Calculated properties

DFT-r2SCAN run on tetragonal Cu7ZnSi2 (No. 139) finished: heat of formation = 0.00 eV atom⁻¹